Simulation summary

Compound  Symmetry  Method  Remark  Result
permingeatite (Cu$_{3}$SbSe$_{4}$)  -  r2SCAN  -  Δa/a$_{0}$ in percent at a ΔV/V$_{0}$ of 1% 0.33; Δc/c (%) per 1% ΔV/V 0.34
1H-CaAlSi  -  r2SCAN  -  Δa/a$_{0}$ in percent at a ΔV/V$_{0}$ of 1% 0.20; Δc/c (%) per 1% ΔV/V 0.60
CuMnInSe3  Cm  r2SCAN+rVV10  -  Δa/a$_{0}$ in percent at a ΔV/V$_{0}$ of 1% 0.33; percent change in lattice parameter b per 1% change in volume 0.34; Δc/c (%) per 1% ΔV/V 0.33
monoclinic Ag$_{2}$CO$_{3}$  -  r2SCAN  -  Δa/a$_{0}$ in percent at a ΔV/V$_{0}$ of 1% 0.66; percent change in lattice parameter b per 1% change in volume 0.13; Δc/c (%) per 1% ΔV/V 0.26
Hf$_{5}$CuSb$_{3}$  P6$_{3}$/mcm  r2SCAN  -  Δa/a$_{0}$ in percent at a ΔV/V$_{0}$ of 1% 0.34; Δc/c (%) per 1% ΔV/V 0.33
CaPdIn$_{2}$  Cmcm  r2SCAN  -  Δa/a$_{0}$ in percent at a ΔV/V$_{0}$ of 1% 0.24; percent change in lattice parameter b per 1% change in volume 0.45; Δc/c (%) per 1% ΔV/V 0.31
TaSn2  Fddd  r2SCAN  In frozen waves, with the same functional and other k-points, the mode nearest to the one at 37 cm⁻¹ lies at 51, so that frequency is doubtful  Δa/a$_{0}$ in percent at a ΔV/V$_{0}$ of 1% 0.37; percent change in lattice parameter b per 1% change in volume 0.29; Δc/c (%) per 1% ΔV/V 0.34
Ag$_{2}$CuSbSe$_{4}$  I-42m  r2SCAN+rVV10  -  Δa/a$_{0}$ in percent at a ΔV/V$_{0}$ of 1% 0.41; Δc/c (%) per 1% ΔV/V 0.18